DFT results

At the vdW-DF2 level, CaScZn4 [Pmmm] shows a lowest Γ-point phonon frequency excluding acoustic modes (imaginary reported as negative) of 79.02 cm^-1.